Computed values

Calculations on orthorhombic YMgAlS4 in #74 with r²SCAN yield a nearest neighbours (Al–S) of 2.29 Å, a nearest neighbours (Mg–S) of 2.63 Å and a nearest neighbours (Y–S) of 2.70 Å.

Calculations on tetragonal LaTiGe in #139 with r²SCAN yield a nearest neighbours (Ti–Ge) of 2.78 Å and a nearest neighbours (La–Ge) of 3.13 Å.

With r2SCAN+rVV10, we obtain for triclinic C30H28B2N2O4 in #2 a nearest neighbours (C–H) of 1.08 Å, a nearest neighbours (C–N) of 1.29 Å, a nearest neighbours (C–O) of 1.32 Å, a nearest neighbours (C–C) of 1.38 Å and a nearest neighbours (B–O) of 1.44 Å.

Calculations on monoclinic AsTeSe3 in #11 with r2SCAN+rVV10 yield a nearest neighbours (As–Se) of 2.50 Å and a nearest neighbours (Te–Se) of 2.66 Å.

Calculations on tetragonal Mg5Rh2ZnIn2 in #127 with r²SCAN yield a nearest neighbours (Mg–Rh) of 2.63 Å, a nearest neighbours (Rh–In) of 2.82 Å and a nearest neighbours (Mg–Zn) of 2.94 Å.

With r2SCAN+rVV10, we obtain for rhombohedral PbPaBr6 in #148 a nearest neighbours (Pa–Br) of 2.80 Å and a nearest neighbours (Pb–Br) of 3.02 Å.

Calculations on CuTaO3F in P-1 with r²SCAN yield a nearest neighbours (Ta–O) of 1.78 Å, a nearest neighbours (Cu–O) of 1.85 Å and a nearest neighbours (Cu–F) of 2.00 Å.

With r2SCAN+rVV10, we obtain for monoclinic C11H18INO6 in #4 a nearest neighbours (H–O) of 1.00 Å, a nearest neighbours (H–N) of 1.02 Å, a nearest neighbours (C–H) of 1.09 Å, a nearest neighbours (C–O) of 1.21 Å and a nearest neighbours (C–I) of 2.16 Å.

Calculations on orthorhombic RhZn3 in #59 with r²SCAN yield a nearest neighbours (Zn–Zn) of 2.59 Å and a nearest neighbours (Rh–Zn) of 2.60 Å.

With r2SCAN+U+rVV10, we obtain for CsMoH2Cl8 in P-1 a nearest neighbours (H–Cl) of 1.31 Å, a nearest neighbours (Mo–Cl) of 2.32 Å and a nearest neighbours (Cs–Cl) of 3.57 Å.

Calculations on tetragonal Rb2MgSnTe4 in #121 with r2SCAN+rVV10 yield a nearest neighbours (Sn–Te) of 2.77 Å, a nearest neighbours (Mg–Te) of 2.84 Å and a nearest neighbours (Rb–Rb) of 3.66 Å.

With r2SCAN+U, we obtain for BaFeSi4O10 in P4/nmm a nearest neighbours (Si–O) of 1.58 Å, a nearest neighbours (Fe–O) of 1.98 Å and a nearest neighbours (Ba–O) of 2.89 Å.

Calculations on tetragonal ThOsSi3 in #107 with r²SCAN yield a nearest neighbours (Os–Si) of 2.35 Å and a nearest neighbours (Th–Si) of 3.09 Å.

Calculations on hexagonal MgNi2Sn in #194 with r²SCAN yield a nearest neighbours (Ni–Ni) of 2.42 Å, a nearest neighbours (Mg–Ni) of 2.55 Å and a nearest neighbours (Ni–Sn) of 2.57 Å.

With r2SCAN+U, we obtain for orthorhombic Mg2Mn3O8 in #31 a nearest neighbours (Mn–O) of 1.85 Å and a nearest neighbours (Mg–O) of 1.94 Å.

With r2SCAN+U, we obtain for FePtGaO6 in P-31c a nearest neighbours (Pt–O) of 1.95 Å, a nearest neighbours (Ga–O) of 1.96 Å and a nearest neighbours (Fe–O) of 2.04 Å.

Calculations on trigonal Y3Zn2Al in #164 with r²SCAN yield a nearest neighbours (Y–Zn) of 3.07 Å and a nearest neighbours (Y–Al) of 3.10 Å.

Calculations on monoclinic ScIn4Cl7 in #12 with r2SCAN+rVV10 yield a nearest neighbours (Sc–Cl) of 2.47 Å and a nearest neighbours (In–Cl) of 2.78 Å.

With r²SCAN, we obtain for orthorhombic caesium in #63 a nearest neighbours (Cs–Cs) of 5.58 Å.

With r2SCAN+U, we obtain for orthorhombic ZnNiCrO4 in #74 a nearest neighbours (Cr–O) of 1.94 Å, a nearest neighbours (Zn–O) of 1.95 Å and a nearest neighbours (Ni–O) of 1.98 Å.

With r²SCAN, we obtain for Sc4SnSbN in Cmcm a nearest neighbours (Sc–N) of 2.18 Å, a nearest neighbours (Sc–Sn) of 2.98 Å and a nearest neighbours (Sc–Sb) of 2.99 Å.

With r²SCAN, we obtain for monoclinic Ag5Au2Zn12 in #12 a nearest neighbours (Au–Zn) of 2.61 Å, a nearest neighbours (Zn–Zn) of 2.64 Å and a nearest neighbours (Ag–Zn) of 2.66 Å.

With r²SCAN, we obtain for KCe2N3 in P63/mmc a nearest neighbours (Ce–N) of 2.30 Å and a nearest neighbours (K–N) of 3.01 Å.

With r²SCAN, we obtain for cubic Sr6Mg23 in #225 a nearest neighbours (Mg–Mg) of 3.05 Å and a nearest neighbours (Sr–Mg) of 3.61 Å.

With r²SCAN, we obtain for rhombohedral TlBi2InO6 in #146 a nearest neighbours (In–O) of 2.13 Å, a nearest neighbours (Tl–O) of 2.19 Å and a nearest neighbours (Bi–O) of 2.25 Å.

With r²SCAN, we obtain for monoclinic Mn2Ni5Zn2 in #12 a nearest neighbours (Ni–Ni) of 2.44 Å, a nearest neighbours (Ni–Zn) of 2.45 Å and a nearest neighbours (Mn–Ni) of 2.48 Å.

With r²SCAN, we obtain for tetragonal Fe3Rh4Ge in #123 a nearest neighbours (Fe–Rh) of 2.58 Å and a nearest neighbours (Rh–Ge) of 2.58 Å.

With r2SCAN+U+rVV10, we obtain for triclinic KCo2PdCl8 in #2 a nearest neighbours (Co–Cl) of 2.20 Å, a nearest neighbours (Pd–Cl) of 2.34 Å and a nearest neighbours (K–Cl) of 3.43 Å.

With r²SCAN, we obtain for tetragonal ZrPdPtZn in #119 a nearest neighbours (Pd–Zn) of 2.81 Å, a nearest neighbours (Zr–Pd) of 2.81 Å and a nearest neighbours (Zr–Pt) of 2.81 Å.

With r²SCAN, we obtain for tetragonal SrAuZnGa2 in #119 a nearest neighbours (Ga–Ga) of 2.58 Å, a nearest neighbours (Au–Ga) of 2.60 Å, a nearest neighbours (Zn–Ga) of 2.60 Å and a nearest neighbours (Sr–Ga) of 3.39 Å.

With r²SCAN, we obtain for orthorhombic CaAgGa in #44 a nearest neighbours (Ga–Ga) of 2.65 Å, a nearest neighbours (Ag–Ga) of 2.67 Å, a nearest neighbours (Ca–Ag) of 3.12 Å and a nearest neighbours (Ca–Ga) of 3.14 Å.

Calculations on monoclinic Mn3ZnN in #11 with r²SCAN yield a nearest neighbours (Mn–N) of 1.99 Å and a nearest neighbours (Mn–Zn) of 2.58 Å.